DFT-r2SCAN gives tetragonal PdNiGe (P4/nmm) a unit cell volume (Z = 2) of 81.03 Å³ and a volume per atom of 13.51 Å³.

DFT-r2SCAN gives Ba3Ag4In4 (Immm) a volume of the unit cell (22 atoms) of 659.3 Å³ and a volume per atom of 29.97 Å³.

DFT-PBEsol gives tetragonal CdPbS2 (P-4m2) a cell volume V (Z = 1) of 117.2 Å³.

DFT-HSE06 gives Mg2BeCd3S6 (P3m1) a volume of the conventional unit cell of 272.3 Å³ and a number of atoms in the cell of 12.